First-principles data

compound	space group	system	method	result	experiment
C54 TiSi2	Fddd	interstitial N	DFT-r2SCAN	binding energy of an extra nitrogen atom to the host lattice -0.56 eV; relaxation volume of one N interstitial 8.4 Å^3; net cell magnetic moment change ΔM for one added N atom 0.00 Bohr magnetons	-
AmCu2Ba2TlO7	Pmm2, orthorhombic	-	DFT-r2SCAN	average volume per atom 14.7 Å³/atom	-
PuLa2Sr3N6	C2/m, monoclinic	-	DFT-r2SCAN	CBM effective mass 4.70 mₑ	-
YMg2Co	P-1	(010) surface, ending in Mg over MgCo	DFT-r2SCAN	mean of the two principal surface stresses (tension positive) 1.0 N/m	-
CdSb2H4F16	P-1	-	r²SCAN+rVV10	convex hull distance ΔE_hull 0.0 meV per atom; atomisation energy per atom 3.55 eV/atom; density 3.99 g cm⁻³; heat of formation with spin-orbit effects included -2.223 eV/atom	-
KAmW4O12	P4/mmm	-	r²SCAN+U	average volume per atom 13.0 Å³/atom	-
Zr4B3C	Pm-3m	-	DFT-r2SCAN	DOS within ~0.2 eV of E_F 0.471 states/eV per atom	-
AuCs	Pm-3m, cubic	at 4 GPa	PBE0@PBE	calculated bandgap 1.35 eV	AuCs (CsCl type, Pm-3m) at ambient pressure: optical gap = 2.6 eV (298 K)